Calculated properties

| compound | space group | case | functional | remark | result |
|---|---|---|---|---|---|
| Ga2SeS | R3m | sheet, 3 layers | PBE | doubtful | E$_{vac}$ − E$_{VBM}$ 4.86 eV |
| scandium gallium carbide (Sc$_{2}$GaC$_{2}$) | I4/mmm | - | r2SCAN+rVV10 | - | mean atomic volume 13.6 Å3/atom |
| lithium vanadium oxide (LiV$_{4}$O$_{5}$) | Pm | - | r2SCAN+U | - | mean atomic volume 9.6 Å3/atom |
| Cs$_{2}$BrCl$_{5}$ | P2$_{1}$/m | - | HSE06 | - | formation energy from the elements -1.12 eV atom⁻¹ |